Simulation summary

r²SCAN with spin-orbit coupling run on TaCsSe₃ (Cmc2₁) finished: valley splitting at the valence band maximum (r2SCAN) = 0.000 meV